{"compound": "IrPd8", "space_group": "I4/mmm", "method": "SevenNet-0 (machine-learned potential)", "stiffness matrix element C44 [GPa]": 76.48, "νH": 0.374, "longitudinal sound velocity vl (polycrystalline) [km/s]": 4.323, "aggregate shear-wave velocity VS [km/s]": 1.941, "Debye temperature (elastic) [K]": 262.2}
{"compound": "TiCo₂Al₃", "space_group": "#123", "method": "PET-OMat-S (machine-learned potential)", "stiffness matrix element C44 [GPa]": 128.8, "νH": 0.235, "longitudinal sound velocity vl (polycrystalline) [km/s]": 7.146, "aggregate shear-wave velocity VS [km/s]": 4.205, "Debye temperature (elastic) [K]": 588.7}
{"compound": "VHfCN", "space_group": "#129", "method": "MACE-MPA-0 (machine-learned potential)", "stiffness matrix element C44 [GPa]": 85.16, "νH": 0.288, "longitudinal sound velocity vl (polycrystalline) [km/s]": 6.591, "aggregate shear-wave velocity VS [km/s]": 3.594, "Debye temperature (elastic) [K]": 541.6}
{"compound": "CaYLi₂Ga₂", "space_group": "#164", "method": "PET-OMat-S (machine-learned potential)", "stiffness matrix element C44 [GPa]": 15.26, "νH": 0.251, "longitudinal sound velocity vl (polycrystalline) [km/s]": 4.146, "aggregate shear-wave velocity VS [km/s]": 2.390, "Debye temperature (elastic) [K]": 279.1}
{"compound": "Ti₂WB₂", "space_group": "#127", "method": "PET-MAD-S 1.6 (machine-learned potential)", "stiffness matrix element C44 [GPa]": 158.9, "νH": 0.204, "longitudinal sound velocity vl (polycrystalline) [km/s]": 6.876, "aggregate shear-wave velocity VS [km/s]": 4.193, "Debye temperature (elastic) [K]": 610.2}
{"compound": "Hg7S6Se", "space_group": "R3m", "method": "PET-OMAD-S+D3(BJ) (machine-learned potential)", "stiffness matrix element C44 [GPa]": 10.35, "νH": 0.408, "longitudinal sound velocity vl (polycrystalline) [km/s]": 3.139, "aggregate shear-wave velocity VS [km/s]": 1.235, "Debye temperature (elastic) [K]": 142.5}
{"compound": "AgCu₃Al₂", "space_group": "#156", "method": "EAM (force field)", "stiffness matrix element C44 [GPa]": 28.39, "νH": 0.373, "longitudinal sound velocity vl (polycrystalline) [km/s]": 4.720, "aggregate shear-wave velocity VS [km/s]": 2.124, "Debye temperature (elastic) [K]": 292.2}
{"compound": "Zr3Ir2RhGa3", "space_group": "P-62m", "method": "PET-MAD-S 1.6 (machine-learned potential)", "remark": "doubtful: it relaxed to a cell whose proportions differ from the given one's by over 8%", "stiffness matrix element C44 [GPa]": 95.01, "νH": 0.307, "longitudinal sound velocity vl (polycrystalline) [km/s]": 4.909, "aggregate shear-wave velocity VS [km/s]": 2.592, "Debye temperature (elastic) [K]": 336.1}
{"compound": "Be₂SnGeP₄", "space_group": "#82", "method": "PET-OMAD-S (machine-learned potential)", "stiffness matrix element C44 [GPa]": 62.65, "νH": 0.240, "longitudinal sound velocity vl (polycrystalline) [km/s]": 6.237, "aggregate shear-wave velocity VS [km/s]": 3.646, "Debye temperature (elastic) [K]": 456.0}
{"compound": "LuCuO₂", "space_group": "#194", "method": "MACE-MPA-0 (machine-learned potential)", "stiffness matrix element C44 [GPa]": 19.47, "νH": 0.351}
{"compound": "IrCu₅", "space_group": "#155", "method": "PET-OMat-S (machine-learned potential)", "stiffness matrix element C44 [GPa]": 42.06, "νH": 0.356, "longitudinal sound velocity vl (polycrystalline) [km/s]": 4.612, "aggregate shear-wave velocity VS [km/s]": 2.182, "Debye temperature (elastic) [K]": 315.5}
{"compound": "SnHgS₂", "space_group": "#164", "method": "GGA-PBEsol", "stiffness matrix element C44 [GPa]": 5.33, "νH": 0.255}
{"compound": "Ni₈Al₃B", "space_group": "#89", "method": "MACE-MPA-0 (machine-learned potential)", "stiffness matrix element C44 [GPa]": 12.36, "νH": 0.421, "longitudinal sound velocity vl (polycrystalline) [km/s]": 5.307, "aggregate shear-wave velocity VS [km/s]": 1.963, "Debye temperature (elastic) [K]": 293.9}
{"compound": "Cr₃RuAl₄", "space_group": "#123", "method": "PET-OMat-S (machine-learned potential)", "stiffness matrix element C44 [GPa]": 111.3, "νH": 0.224, "longitudinal sound velocity vl (polycrystalline) [km/s]": 6.615, "aggregate shear-wave velocity VS [km/s]": 3.943, "Debye temperature (elastic) [K]": 540.4}
{"compound": "TiNbSnC", "space_group": "#164", "method": "PET-OMat-S (machine-learned potential)", "stiffness matrix element C44 [GPa]": 91.64, "νH": 0.240, "longitudinal sound velocity vl (polycrystalline) [km/s]": 6.004, "aggregate shear-wave velocity VS [km/s]": 3.510, "Debye temperature (elastic) [K]": 463.8}
{"compound": "LuSbTe", "space_group": "#139", "method": "MACE-MPA-0 (machine-learned potential)", "stiffness matrix element C44 [GPa]": 24.33, "νH": 0.277, "longitudinal sound velocity vl (polycrystalline) [km/s]": 3.518, "aggregate shear-wave velocity VS [km/s]": 1.952, "Debye temperature (elastic) [K]": 214.2}
{"compound": "Pt2CuSi", "space_group": "P4/mmm", "method": "MACE-MPA-0 (machine-learned potential)", "stiffness matrix element C44 [GPa]": 22.77, "νH": 0.429, "longitudinal sound velocity vl (polycrystalline) [km/s]": 3.803, "aggregate shear-wave velocity VS [km/s]": 1.341, "Debye temperature (elastic) [K]": 188.7}
{"compound": "ZnHg₆Te₇", "space_group": "#160", "method": "PET-OMAD-S (machine-learned potential)", "stiffness matrix element C44 [GPa]": 10.03, "νH": 0.367, "longitudinal sound velocity vl (polycrystalline) [km/s]": 2.729, "aggregate shear-wave velocity VS [km/s]": 1.251, "Debye temperature (elastic) [K]": 130.0}
{"compound": "Hf₂GaC", "space_group": "#194", "method": "PET-OMAD-S (machine-learned potential)", "stiffness matrix element C44 [GPa]": 94.49, "νH": 0.223, "longitudinal sound velocity vl (polycrystalline) [km/s]": 4.701, "aggregate shear-wave velocity VS [km/s]": 2.808, "Debye temperature (elastic) [K]": 367.6}
{"compound": "Ba₄Pd₄Li₃AuZn₄", "space_group": "#160", "method": "PET-OMat-S (machine-learned potential)", "stiffness matrix element C44 [GPa]": 9.38, "νH": 0.334, "longitudinal sound velocity vl (polycrystalline) [km/s]": 3.053, "aggregate shear-wave velocity VS [km/s]": 1.526, "Debye temperature (elastic) [K]": 173.8}
{"compound": "Ba₂Sb", "space_group": "#225", "method": "HISS+SOC", "stiffness matrix element C44 [GPa]": 8.32, "νH": 0.308, "longitudinal sound velocity vl (polycrystalline) [km/s]": 2.951, "aggregate shear-wave velocity VS [km/s]": 1.555, "Debye temperature (elastic) [K]": 144.0}
{"compound": "UOS", "space_group": "P4/nmm", "method": "GGA-PBEsol", "stiffness matrix element C44 [GPa]": 48.78, "νH": 0.313, "longitudinal sound velocity vl (polycrystalline) [km/s]": 4.649, "aggregate shear-wave velocity VS [km/s]": 2.427, "Debye temperature (elastic) [K]": 324.7}
{"compound": "ZrTaCoSi₂", "space_group": "#119", "method": "SevenNet-l3i5 (machine-learned potential)", "stiffness matrix element C44 [GPa]": 51.53, "νH": 0.375, "longitudinal sound velocity vl (polycrystalline) [km/s]": 5.230, "aggregate shear-wave velocity VS [km/s]": 2.342, "Debye temperature (elastic) [K]": 312.8}
{"compound": "Y₂FePt₃Si₄", "space_group": "#115", "method": "SevenNet-l3i5 (machine-learned potential)", "stiffness matrix element C44 [GPa]": 45.62, "νH": 0.376, "longitudinal sound velocity vl (polycrystalline) [km/s]": 4.751, "aggregate shear-wave velocity VS [km/s]": 2.117, "Debye temperature (elastic) [K]": 278.2}